{"compound": "YZrTaO6", "space_group": "P-31c", "method": "r2SCAN meta-GGA", "unit cell volume [Å³]": 238.8, "number of formula units Z": 2}
{"compound": "AgPdV₂S₄", "space_group": "P3̄m1, No. 164", "method": "r2SCAN meta-GGA", "unit cell volume (Z = 1) [Å³]": 132.0}
{"compound": "CuAg₅", "space_group": "P4/mmm, No. 123", "method": "EAM (force field)", "unit cell volume [Å³]": 98.32, "number of formula units Z": 1}
{"compound": "Ti₃HfN₂", "space_group": "Imma, No. 74", "method": "PET-MAD-S 1.6 (machine-learned potential)", "unit cell volume [Å³]": 313.9, "number of formula units Z": 4}
{"compound": "Si₂Te", "space_group": "Cmcm, No. 63", "method": "SCAN+rVV10", "unit cell volume (Z = 4) [Å³]": 308.7, "volume per atom [Å³]": 25.73}
{"compound": "NiMn₄C₂As", "space_group": "P6̄m2, No. 187", "method": "BEEF-vdW", "unit cell volume (8 atoms) [Å³]": 88.21}
{"compound": "ZnAuBaGe₂", "space_group": "I4mm, No. 107", "method": "DFT-LDA", "unit cell volume [Å³]": 212.0, "number of atoms in the cell": 10}
{"compound": "PtCo₂Ni", "space_group": "P3m1, No. 156", "method": "DFT (PBEsol)", "unit cell volume (4 atoms) [Å³]": 47.62}
{"compound": "AuSr₂LiO₄", "space_group": "P4/mmm, No. 123", "method": "r2SCAN+D4", "unit cell volume (8 atoms) [Å³]": 110.3}
{"compound": "VRb₃Se₄", "space_group": "Pnma, No. 62", "method": "r2SCAN+rVV10", "unit cell volume [Å³]": 1058, "number of atoms in the cell": 32}
{"compound": "AgBaGe", "space_group": "Imm2, No. 44", "method": "r2SCAN meta-GGA", "unit cell volume [Å³]": 318.1, "number of formula units Z": 4, "volume per atom [Å³]": 26.51}
{"compound": "chromium tantalate (CrTaO₄)", "space_group": "I4₁md, No. 109", "method": "r2SCAN+U", "unit cell volume [Å³]": 261.6, "number of formula units Z": 4}